Simulation summary

## Rb₂Ba₆Sb₅HO [#140]
r2SCAN + SOC results
SOC-induced valence-band spin splitting: 0.00 meV
valence-band spin-splitting coefficient α: 0.00 eV Å
energy separation of the spin-split conduction bands: 0.00 meV
spin-splitting parameter α of the conduction band: 0.00 eV Å

## WMo₂Se₂S₄ [#156]
r2SCAN + SOC results
SOC-induced valence-band spin splitting: 0.00 meV
energy separation of the spin-split conduction bands: 3 meV

## Cs₂GeP₂ [#72]
r2SCAN + SOC results
SOC-induced valence-band spin splitting: 0.00 meV
valence-band spin-splitting coefficient α: 0.00 eV Å
energy separation of the spin-split conduction bands: 0.00 meV
spin-splitting parameter α of the conduction band: 0.00 eV Å

## Ra₂OAtF [#12]
r2SCAN + SOC results
SOC-induced valence-band spin splitting: 0.00 meV
valence-band spin-splitting coefficient α: 0.00 eV Å
energy separation of the spin-split conduction bands: 0.00 meV
spin-splitting parameter α of the conduction band: 0.00 eV Å

## Ba₂YTaO₆ [#12]
r2SCAN + SOC results
SOC-induced valence-band spin splitting: 0.00 meV
valence-band spin-splitting coefficient α: 0.00 eV Å
Δ_SO (conduction band): 0.24 eV
energy separation of the spin-split conduction bands: 0.00 meV
spin-splitting parameter α of the conduction band: 0.00 eV Å

## Na₄ZnU₃N₈ [#166]
r2SCAN + SOC results
SOC-induced valence-band spin splitting: 0.00 meV
valence-band spin-splitting coefficient α: 0.00 eV Å
energy separation of the spin-split conduction bands: 0.00 meV
spin-splitting parameter α of the conduction band: 0.00 eV Å

## K₄Bi₂O₅ [#2]
r2SCAN + SOC results
SOC-induced valence-band spin splitting: 0.00 meV
valence-band spin-splitting coefficient α: 0.00 eV Å
energy separation of the spin-split conduction bands: 0.00 meV
spin-splitting parameter α of the conduction band: 0.00 eV Å

## C₂₆H₃₆Al₂Cl₆N₂ [#2]
r2SCAN + SOC results
SOC-induced valence-band spin splitting: 0.00 meV
valence-band spin-splitting coefficient α: 0.00 eV Å
energy separation of the spin-split conduction bands: 0.00 meV
spin-splitting parameter α of the conduction band: 0.00 eV Å

## LiAg₂CuBr₄ [#31]
r2SCAN + SOC results
SOC-induced valence-band spin splitting: 0.00 meV
energy separation of the spin-split conduction bands: 0.00 meV

## Ge₂ON₂ [#36]
r2SCAN + SOC results
SOC-induced valence-band spin splitting: 6 meV
energy separation of the spin-split conduction bands: 0.00 meV

## RbLi₂(BH₄)₃ [#180]
r2SCAN + SOC results
SOC-induced valence-band spin splitting: 0.00 meV
energy separation of the spin-split conduction bands: 0.00 meV

## NaAgCaF4 [Imma]
r2SCAN + SOC results
SOC-induced valence-band spin splitting: 0.00 meV
valence-band spin-splitting coefficient α: 0.00 eV Å
energy separation of the spin-split conduction bands: 0.00 meV
spin-splitting parameter α of the conduction band: 0.00 eV Å

## C₆H₆AgNO₄ [#14]
r2SCAN + SOC results
SOC-induced valence-band spin splitting: 0.00 meV
valence-band spin-splitting coefficient α: 0.00 eV Å
energy separation of the spin-split conduction bands: 0.00 meV
spin-splitting parameter α of the conduction band: 0.00 eV Å

## CsBrF [#139]
r2SCAN + SOC results
SOC-induced valence-band spin splitting: 0.00 meV
valence-band spin-splitting coefficient α: 0.00 eV Å
energy separation of the spin-split conduction bands: 0.00 meV
spin-splitting parameter α of the conduction band: 0.00 eV Å

## CsHgCl3 [P32]
r2SCAN + SOC results
SOC-induced valence-band spin splitting: 1 meV
energy separation of the spin-split conduction bands: 0.00 meV

## Rb2NaZn2F7 [I4/mmm]
r2SCAN + SOC results
SOC-induced valence-band spin splitting: 0.00 meV
valence-band spin-splitting coefficient α: 0.00 eV Å
energy separation of the spin-split conduction bands: 0.00 meV
spin-splitting parameter α of the conduction band: 0.00 eV Å

## Sr2MgCl6 [P21/c]
r2SCAN + SOC results
SOC-induced valence-band spin splitting: 0.00 meV
valence-band spin-splitting coefficient α: 0.00 eV Å
energy separation of the spin-split conduction bands: 0.00 meV
spin-splitting parameter α of the conduction band: 0.00 eV Å

## ordered K₀.₅Na₀.₅B₆H₆ [#1]
r2SCAN + SOC results
SOC-induced valence-band spin splitting: 0.00 meV
energy separation of the spin-split conduction bands: 0.00 meV

## K3Sc2InO6 [C2/m]
r2SCAN + SOC results
SOC-induced valence-band spin splitting: 0.00 meV
valence-band spin-splitting coefficient α: 0.00 eV Å
energy separation of the spin-split conduction bands: 0.00 meV
spin-splitting parameter α of the conduction band: 0.00 eV Å

## ordered Zr₀.₇₅Ti₀.₂₅S₂ [#166]
r2SCAN + SOC results
SOC-induced valence-band spin splitting: 0.00 meV
valence-band spin-splitting coefficient α: 0.00 eV Å
energy separation of the spin-split conduction bands: 0.00 meV
spin-splitting parameter α of the conduction band: 0.00 eV Å

## (NH4)2SnP4O13 [P-1]
r2SCAN + SOC results
SOC-induced valence-band spin splitting: 0.00 meV
valence-band spin-splitting coefficient α: 0.00 eV Å
energy separation of the spin-split conduction bands: 0.00 meV
spin-splitting parameter α of the conduction band: 0.00 eV Å

## Mg₃BiSb [#156]
r2SCAN + SOC results
SOC-induced valence-band spin splitting: 38 meV
valence-band spin-splitting coefficient α: 0.83 eV Å
energy separation of the spin-split conduction bands: 2 meV

## scolecite (CaAl₂Si₃O₁₀·3H₂O)
r2SCAN + SOC results
SOC-induced valence-band spin splitting: 0.00 meV
energy separation of the spin-split conduction bands: 0.00 meV

## Tl₂ZnSnCl₆ [#1]
r2SCAN + SOC results
SOC-induced valence-band spin splitting: 4 meV
valence-band spin-splitting coefficient α: 0.14 eV Å
energy separation of the spin-split conduction bands: 160 meV